Computed values

1. Ba$_2$PbTeO$_6$ (space group C2/m, no. 12): r2SCAN principal component of the electric field gradient at the barium site -5.44 ×10²¹ V/m², asymmetry parameter η of the Ba EFG tensor 0.84, absolute value of the nuclear quadrupole coupling constant of barium 31.1 MHz, highest-frequency Ba NQR line 17.2 MHz, principal component of the electric field gradient at the lead site -1.49 ×10²¹ V/m², asymmetry parameter η of the Pb EFG tensor 0.86
2. layered perovskite BaLa$_2$In$_2$O$_7$, self-localized electron: r2SCAN (remark: no self-trapped carrier was found) polaron binding energy 0.00 eV
3. MgNi4O8 (space group R3m): r2SCAN+U bulk modulus 146 GPa
4. Y6Ge3SeS2 (space group C2/m): r2SCAN ΔE$_f$ -1.69 eV/atom
5. LaAgAlSi$_2$ (space group I4mm, no. 107): PBEsol lowest q = 0 optical phonon frequency ν$_{opt}$ (minus sign if imaginary) 69.29 cm^-1, phonon-induced electrical resistivity parallel to the basal plane at 300 K 19.77 uOhm cm, 300 K lattice-scattering resistivity along c 61.35 uOhm cm, electron-phonon coupling constant λ 0.545, 300 K electron mean free path 7.559 nm
6. Ba$_2$InGa$_2$Sb$_4$ (space group C2/m, no. 12): r2SCAN+rVV10 bulk modulus 38 GPa
7. Ca$_2$Mg$_3$Ag (space group R$\bar{3}$m, no. 166): PBEsol lowest q = 0 optical phonon frequency ν$_{opt}$ (minus sign if imaginary) 66.01 cm^-1, phonon-induced electrical resistivity parallel to the basal plane at 300 K 9.859 uOhm cm, 300 K lattice-scattering resistivity along c 9.881 uOhm cm, electron-phonon coupling constant λ 0.221, 300 K electron mean free path 14.56 nm
8. LaZrNbN3 (space group P21/m): r2SCAN spectral reflectance R(λ) at 450 nm 36 %, spectral reflectance R(λ) at 550 nm 33 %, spectral reflectance R(λ) at 633 nm 34 %, spectral reflectance R(λ) at 650 nm 35 %
9. ThAgSn$_2$ (space group P4/mmm, no. 123), (211)-oriented surface: r2SCAN workfunction 3.63 eV
10. Cs$_2$MgI$_2$Cl$_2$ (space group I4/mmm, no. 139): r2SCAN+D3(BJ)-ATM V/N 36.6 Å^3/atom
11. tetragonal CdSiAs$_2$ (110) on top of hexagonal CdS (10$\bar{1}$0): r2SCAN+rVV10 with HSE06 band edges valence band offset (CdSiAs$_2$ relative to CdS) 1.16 eV, conduction band offset (CdSiAs$_2$ relative to CdS) 0.42 eV
12. Mg3WN3 (space group Cmcm): r2SCAN volume-normalised absorption cross-section of a small spherical particle in water over 400–700 nm 13 μm²/μm³, volume-normalised absorption cross-section of a small spherical particle in water over 700–1350 nm 7.7 μm²/μm³